{"formula": "CdHgS2", "sg": "P4/mmm", "xc": "DFT (r2SCAN)", "cell volume V [Å³]": 83.04, "number of formula units Z": 1}
{"formula": "Pd2Se3", "sg": "Pmmn, orthorhombic", "xc": "r2SCAN+rVV10", "cell volume V (Z = 2) [Å³]": 236.8, "volume per atom [Å³]": 23.68}
{"formula": "In3Al3P5Bi", "sg": "P3m1", "xc": "MS-B86bl", "cell volume V [Å³]": 299.0, "number of formula units Z": 1, "volume per atom [Å³]": 24.92}
{"formula": "Al4As3P", "sg": "P-43m, cubic", "xc": "LAK", "cell volume V [Å³]": 182.4, "number of formula units Z": 1}
{"formula": "HfO3Sn", "sg": "P21/m, monoclinic", "xc": "DFT (r2SCAN)", "cell volume V [Å³]": 144.3, "number of atoms in the cell": 10}
{"formula": "AuCMo2", "sg": "P63/mmc, hexagonal", "xc": "PET-OMAD-S (machine-learned potential)", "cell volume V [Å³]": 108.6, "number of formula units Z": 2}
{"formula": "Mg3Pt2Sn", "sg": "Pmc21, orthorhombic", "xc": "DFT (r2SCAN)", "cell volume V (12 atoms) [Å³]": 220.9}
{"formula": "Cm2Mn2Ga", "sg": "Immm, orthorhombic", "xc": "DFT (r2SCAN)", "cell volume V [Å³]": 219.2, "number of atoms in the cell": 10, "volume per atom [Å³]": 21.92}
{"formula": "Ga2Ru", "sg": "Fddd, orthorhombic", "xc": "DFT (r2SCAN)", "cell volume V [Å³]": 335.9, "number of atoms in the cell": 24, "volume per atom [Å³]": 14.00}
{"formula": "β-BiCsS2", "xc": "DFT-PBEsol", "cell volume V [Å³]": 526.9, "number of atoms in the cell": 16}
{"formula": "Mo3S4Te4V", "sg": "Pm, monoclinic", "xc": "r2SCAN+D3(BJ)", "cell volume V (Z = 1) [Å³]": 256.1}
{"formula": "Mo3N4Zr", "sg": "Cmmm, orthorhombic", "xc": "PET-OMat-S (machine-learned potential)", "cell volume V (Z = 2) [Å³]": 168.9}
{"formula": "HgSc4Zr", "sg": "P4/mmm, tetragonal", "xc": "r2SCAN+SOC", "cell volume V (Z = 1) [Å³]": 140.7}
{"formula": "Bi2Fe4O9", "sg": "Pbam", "xc": "optB86b-vdW", "cell volume V [Å³]": 402.6, "number of formula units Z": 2, "volume per atom [Å³]": 13.42}
{"formula": "GeIr2O6", "sg": "P2/c, monoclinic", "xc": "DFT (r2SCAN)", "cell volume V (18 atoms) [Å³]": 197.6}
{"formula": "GaGe2O6Rb", "sg": "Fdd2, orthorhombic", "xc": "DFT (r2SCAN)", "cell volume V [Å³]": 1398, "number of formula units Z": 8, "volume per atom [Å³]": 17.47}
{"formula": "Bi2Ni", "sg": "C2/m, monoclinic", "xc": "PET-OMAD-S (machine-learned potential)", "cell volume V [Å³]": 277.2, "number of formula units Z": 4}
{"formula": "O3Os", "sg": "P6/mmm, hexagonal", "xc": "r2SCAN+SOC", "cell volume V (Z = 1) [Å³]": 41.43}
{"formula": "B2OSc2", "sg": "R-3m, rhombohedral", "xc": "DFT (r2SCAN)", "cell volume V (hexagonal axes) [Å³]": 156.2, "number of formula units Z": 3, "volume per atom [Å³]": 10.41}
{"formula": "LiSm2Te5Y", "sg": "Fddd, orthorhombic", "xc": "DFT (r2SCAN)", "cell volume V (Z = 16) [Å³]": 4836}
{"formula": "In5Ti4Zn", "sg": "P4/mmm, tetragonal", "xc": "DFT (r2SCAN)", "cell volume V [Å³]": 191.2, "number of formula units Z": 1}
{"formula": "TaWSe2Te2", "sg": "P-6m2", "xc": "rev-vdW-DF2", "cell volume V (Z = 1) [Å³]": 141.9}
{"formula": "Al7CoMoTa2", "sg": "Cm, monoclinic", "xc": "HISS", "cell volume V [Å³]": 326.9, "number of formula units Z": 2}
{"formula": "Ru2WZn", "sg": "Fm-3m, cubic", "xc": "DFT-PBEsol", "cell volume V (Z = 4) [Å³]": 221.8}